compound	space group	case	theory	remark	net spin moment [μB/atom]
Fe3Al2Si	P-3m1	+2% biaxial strain in the (0001) plane, other dimensions held	DFT-r2SCAN	doubtful	0.19